LuAsTe (#129) | r2SCAN | shear modulus G: 33 GPa | modulus of elasticity: 84 GPa
AlMn2RbO6 (#63) | r2SCAN+rVV10 | shear modulus G: 41 GPa | modulus of elasticity: 104 GPa
AgKO (#139) | r2SCAN+rVV10 | shear modulus G: 15 GPa | modulus of elasticity: 38 GPa
Y2ScB4N (P63/mmc) | r2SCAN | shear modulus G: 157 GPa | modulus of elasticity: 363 GPa